1. RhPd₄Zn₅ in P4/mmm: r2SCAN volume of the unit cell (10 atoms) 137.7 Å³, volume per atom 13.77 Å³